DFT results

formula	space group	theory	film extinction coefficient at 248 nm	index of refraction of the film at 248 nm
spinel manganese thiochromite	-	r2SCAN with the gap of HSE06, with independent particles	1.39	2.70
Ca₃Bi₄	Fdd2	r2SCAN, with independent particles	2.17	1.59
Sc₃TaC₃O	R3m	r2SCAN, with independent particles	1.61	2.54